Simulation summary

Within r2SCAN+rVV10, SbBO₃ (Cc, No. 9) is found to have a vibrational Helmholtz energy A_vib at 50 K of 90 meV per atom, a vibrational Helmholtz energy A_vib at 100 K of 88 meV per atom, a vibrational Helmholtz energy A_vib at 200 K of 77 meV per atom, a vibrational Helmholtz energy A_vib at 298 K of 59 meV per atom, a vibrational Helmholtz energy A_vib at 600 K of -26 meV per atom and a vibrational Helmholtz energy A_vib at 1000 K of -190 meV per atom. Within r2SCAN, Ti₆BaO₁₃ (P1̄, No. 2) is found to have a vibrational Helmholtz energy A_vib at 50 K of 70 meV per atom, a vibrational Helmholtz energy A_vib at 100 K of 69 meV per atom, a vibrational Helmholtz energy A_vib at 200 K of 61 meV per atom, a vibrational Helmholtz energy A_vib at 298 K of 46 meV per atom, a vibrational Helmholtz energy A_vib at 600 K of -34 meV per atom and a vibrational Helmholtz energy A_vib at 1000 K of -196 meV per atom. Within r2SCAN, TlZr2(PO4)3 (R-3c) is found to have a vibrational Helmholtz energy A_vib at 50 K of 86 meV per atom, a vibrational Helmholtz energy A_vib at 100 K of 83 meV per atom, a vibrational Helmholtz energy A_vib at 200 K of 73 meV per atom, a vibrational Helmholtz energy A_vib at 298 K of 55 meV per atom, a vibrational Helmholtz energy A_vib at 600 K of -30 meV per atom and a vibrational Helmholtz energy A_vib at 1000 K of -195 meV per atom. Within r2SCAN, PtMgLa₂O₆ (R3̄, No. 148) is found to have a vibrational Helmholtz energy A_vib at 50 K of 60 meV per atom, a vibrational Helmholtz energy A_vib at 100 K of 58 meV per atom, a vibrational Helmholtz energy A_vib at 200 K of 47 meV per atom, a vibrational Helmholtz energy A_vib at 298 K of 28 meV per atom, a vibrational Helmholtz energy A_vib at 600 K of -68 meV per atom and a vibrational Helmholtz energy A_vib at 1000 K of -251 meV per atom. PN2H (P2/c) was studied in r2SCAN, where its vibrational Helmholtz energy A_vib at 50 K equals 166 meV per atom, its vibrational Helmholtz energy A_vib at 100 K equals 166 meV per atom, its vibrational Helmholtz energy A_vib at 200 K equals 162 meV per atom, its vibrational Helmholtz energy A_vib at 298 K equals 155 meV per atom, its vibrational Helmholtz energy A_vib at 600 K equals 108 meV per atom and its vibrational Helmholtz energy A_vib at 1000 K equals 3 meV per atom. VYO₃ (P6₃cm, No. 185) was studied in r2SCAN+U, where its vibrational Helmholtz energy A_vib at 50 K equals 63 meV per atom, its vibrational Helmholtz energy A_vib at 100 K equals 62 meV per atom, its vibrational Helmholtz energy A_vib at 200 K equals 54 meV per atom, its vibrational Helmholtz energy A_vib at 298 K equals 39 meV per atom, its vibrational Helmholtz energy A_vib at 600 K equals -45 meV per atom and its vibrational Helmholtz energy A_vib at 1000 K equals -212 meV per atom. Within r2SCAN, SrCaF4 (I41/amd) is found to have a vibrational Helmholtz energy A_vib at 50 K of 44 meV per atom, a vibrational Helmholtz energy A_vib at 100 K of 42 meV per atom, a vibrational Helmholtz energy A_vib at 200 K of 30 meV per atom, a vibrational Helmholtz energy A_vib at 298 K of 9 meV per atom, a vibrational Helmholtz energy A_vib at 600 K of -98 meV per atom and a vibrational Helmholtz energy A_vib at 1000 K of -298 meV per atom. Within r2SCAN+U, spinel Fe₂MgO₄ is found to have a vibrational Helmholtz energy A_vib at 50 K of 69 meV per atom, a vibrational Helmholtz energy A_vib at 100 K of 68 meV per atom, a vibrational Helmholtz energy A_vib at 200 K of 62 meV per atom, a vibrational Helmholtz energy A_vib at 298 K of 48 meV per atom, a vibrational Helmholtz energy A_vib at 600 K of -28 meV per atom and a vibrational Helmholtz energy A_vib at 1000 K of -185 meV per atom.